Computed values

Calculations on tetragonal ZrOS (#129) with r2SCAN+D4 yield a magnetic moment per atom of 0.0 μB per atom.

With r2SCAN, we obtain for lanthanum tantalum arsenide (La3TaAs5) (#193) a mean atomic volume of 23 Å3/atom.